DFT results

We ran r²SCAN+rVV10 on Ba11CdTe4O24 in I41/a and found that its volume of the conventional unit cell (Z = 4) is 2555 Å³ and its volume per atom is 15.97 Å³.
We ran rMS-RPBEl on Cd4Ag4Bi3Sb in I4mm and found that its unit cell volume is 576.9 Å³ and its number of atoms in the cell is 24.
When YSc2N3 in P-3m1 is calculated with DFT (PBE), the volume of the unit cell (6 atoms) is 75.50 Å³.
We ran DFT (r2SCAN) on AlPO4 in Cmcm and found that its unit-cell volume (Z = 4) is 230.7 Å³ and its volume per atom is 9.613 Å³.
We ran HSE06+D3 on Cs2TlAgBr6 in Fm-3m and found that its cell volume V is 1332 Å³ and its number of atoms in the cell is 40.
When InGa3N3As in P3m1 is calculated with GFN1-xTB (tight binding), the unit cell volume is 130.3 Å³, the number of atoms in the cell is 8 and the volume per atom is 16.29 Å³.
When CdCl2-type nickel(II) chloride is calculated with r²SCAN+U+rVV10, the volume of the unit cell (hexagonal axes) is 179.4 Å³ and the number of formula units Z is 3.
We ran r²SCAN+rVV10 on LiNH2 (lithium amide) in P2/c and found that its unit cell volume is 64.32 Å³ and its number of formula units Z is 2.
We ran vdW-DF-cx on cubic Sr2CaWO6 and found that its volume of the unit cell (Z = 4) is 560.9 Å³.
When In5GaSb6 in C222 is calculated with DFT (PBEsol), the cell volume (24 atoms) is 805.6 Å³ and the volume per atom is 33.57 Å³.
We ran r²SCAN+D3(BJ) on C3F3BrN2S3 in P21/m and found that its cell volume (Z = 2) is 438.1 Å³.
When hcp Ru in P63/mmc is calculated with DFT (r2SCAN), the unit cell volume (2 atoms) is 27.10 Å³ and the volume per atom is 13.55 Å³.
When CoPd3Si4 in Pm is calculated with DFT (PBEsol), the unit-cell volume is 109.7 Å³ and the number of atoms in the cell is 8.
We ran DFT (PBEsol) on Ta4C3Si in Pmm2 and found that its volume of the conventional unit cell (Z = 1) is 101.8 Å³.
We ran vdW-DF on BaRu2BP in I4mm and found that its unit cell volume (10 atoms) is 196.9 Å³ and its volume per atom is 19.69 Å³.
When YSc2Au3 in P4/mmm is calculated with rev-vdW-DF2, the cell volume is 122.2 Å³ and the number of formula units Z is 1.